Simulation summary

Mg2CdSeS2 in Cmc2_1, no. 36, Pm substituting for Cd, at the chemical potential limit most favorable to the defect by r2SCAN+rVV10 with HSE06 band edges (remark: further charges may be stable) => defect formation energy at mid-gap 0.46 eV
cotunnite HfO2, Eu substituting for Hf, at the chemical potential limit most favorable to the defect by r2SCAN with HSE06 band edges => defect formation energy at mid-gap 0.96 eV
C11H13ClN2O2 in P2_1, no. 4, H vacancy, Wyckoff 2a, (x, y, z) = (0.18, 0.02, 0.57), μ_i fixed by the compound's decomposition products by r2SCAN+rVV10 with HSE06 band edges => defect formation energy at mid-gap 1.33 eV
hexagonal BaTiO3 in P63/mmc, O vacancy, site 6h at 0.52 0.04 0.25, in the growth that favours it most by r2SCAN with HSE06 band edges (remark: further charges may be stable; The perfect crystal gains by a distortion that a defect or a carrier set off in another calculation, so it is probably unstable at 0 K, and these numbers are for the undistorted form; Its formation energy is below zero at every Fermi level, so either the crystal takes up this defect in bulk, or a competing phase that would limit it isn't listed) => defect formation energy at mid-gap -3.53 eV
CaO2 in C2/c, Cl on O's site, in equilibrium with the phases into which the crystal would decompose by r2SCAN with HSE06 band edges => defect formation energy at mid-gap 2.15 eV
BaCuScS3 in Cmcm, no. 63, Mg substituting for Sc, at the chemical potential limit most favorable to the defect by r2SCAN with HSE06 band edges => defect formation energy at mid-gap -0.14 eV
Cd5OS4 in I-4m2, interstitial H, in the growth that favours it most by r2SCAN with HSE06 band edges => defect formation energy at mid-gap -0.46 eV
K3VO3S in P21/m, F on S's site, in the growth that favours it most by r2SCAN with HSE06 band edges => defect formation energy at mid-gap 0.58 eV
RbKS in Pnma, no. 62, K on the Rb site, at the chemical potential limit most favorable to the defect by r2SCAN+rVV10 with HSE06 band edges => defect formation energy at mid-gap 0.02 eV
Au2O(SeO3)2 in Pba2, interstitial Cu, in equilibrium with the phases into which the crystal would decompose by r2SCAN+rVV10 with HSE06 band edges (remark: further charges may be stable) => defect formation energy at mid-gap 1.68 eV
1T-HfS2 in P-3m1, no. 164, H interstitial, at the chemical potential limit most favorable to the defect by r2SCAN+rVV10 with HSE06 band edges => defect formation energy at mid-gap 0.94 eV
Bi5O7(NO3) in P2_1/c, no. 14, Zr substituting for Bi, defect on 4e at 0.35, 0.69, 0.91, at the chemical potentials of the phases the host would decompose to by r2SCAN with HSE06 band edges (remark: further charges may be stable) => defect formation energy at mid-gap 1.62 eV
3R-WSe2, interstitial Se, at the chemical potential limit most favorable to the defect by r2SCAN+rVV10 with HSE06 band edges => defect formation energy at mid-gap 3.97 eV
RbCdCl3 in Pnma, no. 62, Cd on the Rb site, at the chemical potential limit most favorable to the defect by r2SCAN+rVV10 with HSE06 band edges => defect formation energy at mid-gap 0.07 eV
Rb2Bi2(SeO3)3F2 in Cm, no. 8, Cl substituting for O, 4b site (0.31, 0.22, 0.04), under growth conditions most favorable to the defect by r2SCAN with HSE06 band edges (remark: further charges may be stable) => defect formation energy at mid-gap 1.62 eV
AgCuGa2Te2Se2 in C2, no. 5, Mg substituting for Ga, 2b site (0, 0.27, 0.5), under growth conditions most favorable to the defect by r2SCAN+rVV10 with HSE06 band edges => defect formation energy at mid-gap 0.41 eV